triclinic C17H14CuN5S (P-1, #2) was studied in r²SCAN+rVV10, where its EFG Vzz (Cu) equals 4.86 ×10²¹ V/m², its EFG asymmetry (Cu) equals 0.02, its Cu NQCC (absolute value) equals 25.9 MHz, its highest pure quadrupole resonance frequency of copper equals 12.9 MHz, its EFG Vzz (S) equals 21.4 ×10²¹ V/m² and its EFG asymmetry (S) equals 0.21.